Simulation summary

formula & symmetry & method & largest Pockels coefficient [pm/V] & largest n3r [pm/V] & largest n3r over the permittivity along the field [pm/V] \\
\hline
Ga4SnS7 & Pc & DFT-r2SCAN & 11.8 & 163 & 7.98 \\